DFT results

formula  symmetry  case  method  remark  result
SrCa2MgNi  P4/mmm  -  r²SCAN  -  plasma frequency 3.27 eV; rms Fermi velocity 4.77 ×10⁵ m/s; resistivity times mean free path 23.5 ×10⁻¹⁶ Ω m²; lowest plasma frequency 3.17 eV; highest plasma frequency 3.45 eV; resistivity times mean free path along best axis 21.3 ×10⁻¹⁶ Ω m²
GaGe2Bi  I-42d  -  r2SCAN+rVV10  -  formation energy 0.11 eV/atom
CsNiO2  C2/m  -  r2SCAN+U  -  volume 21.9 Å³/atom
MgZnSe2  P-6m2  +1% uniaxial strain along [0001]  LDA  -  lowest optical phonon at the zone centre (negative if imaginary) -89.08 cm⁻¹
BaCdGa  P6_3/mmc  with the lattice vectors of BaCdSn  PBEsol  -  lowest optical phonon at the zone centre (negative if imaginary) 44.70 cm⁻¹
MgZn4S3Se2  R3m  -  MACE-MPA-0 (machine-learned potential)  -  elastic constant C44 22.41 GPa; Poisson's ratio (Hill average) 0.310; longitudinal speed of sound in a polycrystal 4.881 km/s; transverse speed of sound in a polycrystal 2.560 km/s; elastic Debye temperature 303.2 K
bridgmanite (MgSiO3)  Pnma  Er on Mg's site, in the growth that favours it most  r2SCAN with HSE06 band edges  further charges may be stable  formation energy with Fermi level in mid gap 0.63 eV
KCu2O2  Cmcm  -  r2SCAN+U  the magnetic order is undecided  net magnetic moment 0.20 μB/atom
GaAs0.75Sb0.25/In0.8125Al0.1875As on InP(001)  -  -  HSE06+SOC  -  electron barrier from the first layer into the second -0.177 eV; hole barrier from the first layer into the second 0.328 eV; calculated first layer's gap 0.600 eV; calculated second layer's gap 0.751 eV
L12 Pt3In  Pm-3m  (110) surface, ending in half a plane of PtIn over 2 Pt  r²SCAN  -  work function 4.79 eV
CaY2Ge2  P4/mbm  -  r²SCAN  -  volume 24.7 Å³/atom
ZnWN2  P6_3/mmc  -  HSE06  -  calculated band gap 0.96 eV
BaCaMgSb2  Cmc2_1  p-type transport  HSE06+SOC  -  highest power factor over relaxation time (with a coefficient of at least 100 microvolt per K, 600 K) 7.1 ×10¹⁰ W/(m K² s)
Ti8Si2Sb  C2/m  Sb-121 Moessbauer spectrometry  r²SCAN  -  isomer shift against InSb (Sb) 2.57 mm/s; quadrupole coupling (Sb) -3.64 mm/s; field gradient Vzz (Sb) 8.30 ×10²¹ V/m²; field gradient's asymmetry (Sb) 0.80
h-boron nitride  P6_3/mmc  (Al_B + Al_B) complex  r²SCAN  Al_B–Al_B(0) has rearranged away from the named sites; Al_B–Al_B(-1) has rearranged away from the named sites  transition level above valence band (0/-1) 3.83 eV
ThNiCuSi2  I-4m2  -  PBEsol  -  density 8.63 g/cm³; states at Fermi level 0.36 per eV per atom